Computed values

We ran DFT (r2SCAN) on CuAlSe2 [P4_2/m, #84] and found that its frequency of the lowest Γ-point optical mode (negative values denote imaginary frequencies) is 48.62 cm-1. When TaNbAs4 [Cm, #8] (ε_[001] = -3%, uniaxial) is calculated with GAM, the frequency of the lowest Γ-point optical mode (negative values denote imaginary frequencies) is 116.6 cm-1. When Cu2CdSiSe4 [Pmn21] (+2.25% shear strain between [100] and [001]) is calculated with PET-OMat-S (machine-learned potential), the frequency of the lowest Γ-point optical mode (negative values denote imaginary frequencies) is 29.80 cm-1. When C15 NbCo2 (+3% [111] uniaxial strain, lateral dimensions fixed) is calculated with SevenNet-0 (machine-learned potential), the frequency of the lowest Γ-point optical mode (negative values denote imaginary frequencies) is 29.90 cm-1. When LaFClI [R3m, #160] is calculated with r²SCAN+D3(BJ), the frequency of the lowest Γ-point optical mode (negative values denote imaginary frequencies) is 79.64 cm-1. We ran rVV10 on HfTeSe [C2/m, #12] ((100)-plane biaxial strain: -1.5%) and found that its frequency of the lowest Γ-point optical mode (negative values denote imaginary frequencies) is 54.98 cm-1. We ran HSE06+D3(BJ) on C2F6O3 [P-1] (at 6 GPa) and found that its frequency of the lowest Γ-point optical mode (negative values denote imaginary frequencies) is 59.59 cm-1. We ran DFT-PBEsol on LuSi [Cmcm] and found that its frequency of the lowest Γ-point optical mode (negative values denote imaginary frequencies) is 109.9 cm-1.